Calculated properties

1. GeH<sub>4</sub> [P2<sub>1</sub>2<sub>1</sub>2<sub>1</sub>]: r2SCAN+D4 net moment 0.00 μB/formula unit
2. KMnCO<sub>7</sub>P [P2<sub>1</sub>]: r2SCAN+U total magnetic moment 0.00 μB per formula unit
3. GaNbSc [P4/nmm]: r2SCAN magnetic moment 0.00 μB per formula unit
4. W<sub>2</sub>BaCs<sub>2</sub>O<sub>8</sub> [C2/c]: r2SCAN net moment m per formula unit 0.00 μ_B